First-principles data

| Compound | Symmetry | Case | Functional | Remark | Result |
|---|---|---|---|---|---|
| cubic FeSeS | P213 | - | r2SCAN | - | magnitude of CQ(S) 23.7 MHz; max. NQR freq. (S) 11.9 MHz |
| rhombohedral Na3In3SnS8 | R-3m | - | r2SCAN | - | principal component of the electric field gradient at the sodium site -0.30 ×10²¹ V/m²; asymmetry parameter of the electric field gradient at Na 0.47; magnitude of CQ(Na) 0.744 MHz; max. NQR freq. (Na) 0.386 MHz; principal component of the electric field gradient at the indium site 1.61 ×10²¹ V/m²; asymmetry parameter of the electric field gradient at In 0.41 |
| FeNi3 | Pmmn | - | PBEsol | - | electronic mean free path λ at room temperature weighted by contribution to the current 57 nm; conductivity spin polarization (σ_maj − σ_min)/(σ_maj + σ_min) 95 % |
| Y3Au3Bi4 | I-43d | Te on Bi's site, in the growth that favours it most | r2SCAN+rVV10 with HSE06 band edges | - | energy of defect formation with the Fermi level at the gap centre 0.73 eV |
| rhombohedral Pb5Ge2S5Se2 | R3m | - | PBEsol | - | volume per atom 24 Å³ per atom |
| MgPd5Zn6 | Immm | - | r2SCAN | - | interband imaginary permittivity ε″ at 0.5 eV 93; interband imaginary permittivity ε″ at 0.75 eV 40; interband imaginary permittivity ε″ at 1 eV 22; interband imaginary permittivity ε″ at 1.25 eV 19; interband imaginary permittivity ε″ at 1.5 eV 12; interband imaginary permittivity ε″ at 2 eV 6.7 |
| rhombohedral MgGe2 | R-3m | - | r2SCAN | - | bulk modulus K 59 GPa |
| monoclinic Cs2Li3At5 | C2/m | +3.6% biaxial strain in the (100) plane | optB88-vdW | - | volume per atom 44 Å³ per atom |
| triclinic KCrSn2Cl8 | P-1 | - | r2SCAN+U+rVV10 | - | volume per atom 26 Å³ per atom |
| La2Cu | I4/mmm | - | r2SCAN | - | maximum ρλ over the transport axes 25.6 ×10⁻¹⁶ Ω m²; transport spin polarisation -10 % |
| tetragonal Pb3ZnS4 | P4/mmm | - | PET-OMat-S (machine-learned potential) | - | enthalpy of formation -0.5 eV per atom |
| Si covered by a-Ba0.8La0.2O1.1 | - | - | r2SCAN with hybrid band edges | a learned potential made the glass; this method failed its lab check | conduction band offset of Ba0.8La0.2O1.1 with respect to Si 1.065 eV; valence band offset of Si with respect to Ba0.8La0.2O1.1 2.023 eV |
| cubic LiFePt6 | Fm-3m | - | r2SCAN | - | unscreened plasma frequency 5.85 eV; root mean square (RMS) electron velocity on the Fermi surface 5.35 ×10⁵ m/s; ρλ 8.31 ×10⁻¹⁶ Ω m²; transport spin polarisation 8 % |
| Mn2Se3S | Pm | at 300 K | r2SCAN+rVV10 | metallic, and in good metals electrons carry most of the heat; the lattice part leaves out scattering by electrons, so may be too high | lattice thermal conductivity (kL) 15 W/m-K; κ_lat without phonon-isotope scattering 16 W/m-K; polycrystalline lattice thermal conductivity (100 nm grain size) 9.5 W/m-K; lattice thermal diffusivity 8.1 mm²/s; volumetric specific heat at constant volume 1.90 MJ/(m³ K); mode-heat-capacity-weighted average anharmonic linewidth as a percentage of frequency 0.51 |
| orthorhombic Mn2CoSb | Imm2 | - | r2SCAN | - | magnitude of the Mn spin magnetic moment with spin-orbit coupling 3.68 μ_B; magnitude of the Co spin magnetic moment with spin-orbit coupling 1.72 μ_B |
| rhombohedral Ba2Rh2Si | R-3m | - | PBEsol | without LO-TO splitting | maximum zone-center phonon frequency (no LO-TO splitting) 324 cm^-1 |
| monoclinic ZnGa4Al2 | P21/m | - | r2SCAN | - | unscreened plasma frequency 6.75 eV; root mean square (RMS) electron velocity on the Fermi surface 9.48 ×10⁵ m/s; ρλ 11.1 ×10⁻¹⁶ Ω m²; min. plasma freq. 5.36 eV; Drude plasma energy (maximum over directions) 7.88 eV; electrical resistivity times electron mean free path (ρ·λ) for transport along the best axis 8.55 ×10⁻¹⁶ Ω m² |
| orthorhombic Fe2Co | Cmmm | - | r2SCAN | - | Fe phonon band center 236 cm^-1; Co phonon band center 226 cm^-1 |
| cubic Cs2ThI6 | Fm-3m | (111) surface plane, 13.7 Å film | r2SCAN | - | theoretical direct band gap 3.563 eV |
| tetragonal Ba2IrCuO6 | I4/m | +1% biaxial strain in the (100) plane | PBEsol | doubtful | net magnetization 0.3 μ_B/atom |
| triclinic C14H14B2CuN2O8S4 | P-1 | - | r2SCAN+rVV10 | - | magnetisation μ0M 0.024 T |
| hexagonal ZrCoSn | P-62m | - | PBEsol | doubtful: the average over energy may be far from the value at the Fermi level itself, and can even change the other way | N(E) within ~0.2 eV of EF 0.335 states/eV per atom |
| tetragonal Sc3Ru2Ge | P4/mmm | - | r2SCAN | - | magnitude of CQ(Ge) 11.4 MHz; max. NQR freq. (Ge) 1.90 MHz |
| diamond-cubic Ge | Fd-3m | holes | r2SCAN + SOC | The undoped crystal's own electrons and holes change the coefficient by 10 μV/K or more up to 10¹⁹ per cm³ at 600 K and up to 10¹⁹ at 900 K, and the second set's often at heavier doping and lower temperature too. Those values, of which some even have their sign reversed, hang on the gap, and on giving electrons and holes the same relaxation time. r2SCAN usually makes a gap too narrow. HSE06 gives these bands a gap of 0.69 eV | Seebeck coefficient at 900 K and a carrier concentration of 1e+18 cm⁻³ -131 uV/K; Seebeck coefficient at 900 K and a carrier concentration of 1e+19 cm⁻³ 102 uV/K; Seebeck coefficient at 900 K and a carrier concentration of 1e+20 cm⁻³ 201 uV/K; Seebeck coefficient at 900 K and a carrier concentration of 1e+21 cm⁻³ 78 uV/K |
| tetragonal Y8InSn5 | I-4 | - | mBEEF | - | N(E) within ~0.4 eV of EF 0.500 states/eV per atom |
| rhombohedral AlAgF6 | R-3 | - | WC | doubtful: it includes the strain energy of another functional's geometry | enthalpy of formation -2.1 eV per atom |
| orthorhombic La3Ge4 | Immm | - | r2SCAN | - | absorptive part ε2 of the interband dielectric function averaged from 800 to 2500 nm 29 |
| CrB-type NbB | Cmcm | - | r2SCAN+rVV10 | - | enthalpy of formation -0.9 eV per atom |
| tetragonal AuCu2Zn | P4/mmm | - | r2SCAN | - | enthalpy of formation -0.1 eV per atom |
| Zn6Ga5Al | C2/m | - | r2SCAN | - | partial DOS of Zn 3d states at EF per eV and Zn atom 0.011; partial DOS of Ga 4s states at EF per eV and Ga atom 0.091; partial DOS of Ga 4p states at EF per eV and Ga atom 0.28; partial DOS of Al 3p states at EF per eV and Al atom 0.26 |
| orthorhombic SmGaSb2 | C2221 | - | r2SCAN+rVV10 | - | average partial charge on samarium by Bader partitioning 1.53 e; average partial charge on gallium by Bader partitioning 0.04 e; average partial charge on antimony by Bader partitioning -0.78 e |
| Mg4N2S | Cmcm | - | HSE06 | - | theoretical band gap 2.5 eV |